First-principles data

Compound	Space group	Theory	Reflectance (450 nm) [%]	Reflectance (550 nm) [%]	Reflectance (633 nm) [%]	Reflectance (650 nm) [%]
CoRuZnSn	F-43m	DFT (r2SCAN)	41	54	57	57